| compound | theory | valence band offset (Ga4GeO8 relative to SrAgP) [eV] | conduction band offset (Ga4GeO8 relative to SrAgP) [eV] |
|---|---|---|---|
| Ga4GeO8 (20-1)/SrAgP (0001) interface | r2SCAN+rVV10 with HSE06 band edges | -4.08 | -0.78 |